formula & symmetry & method & result \\
\hline
SnNaS₂ & R-3m & r²SCAN & energy above the hull (EAH) 90 meV per atom; cohesive energy E_c 3.37 eV/atom; DOS at E_F 0.58 per eV per atom; band-structure Sommerfeld coefficient γ_band 5.48 mJ/(mol K²); calculated density 3.89 g/cm³; formation energy per atom including spin-orbit coupling -0.801 eV/atom \\
Ti₄LiN₅ & I4/m & r2SCAN, harmonic & upper-to-lower edge frequency ratio of the lowest phonon band gap (r2SCAN, 1 if no gap) 1.04; E_ZPE (r2SCAN) 77.3 meV per atom; r²SCAN-calculated S_vib at 298 K 138 J/(mol K) \\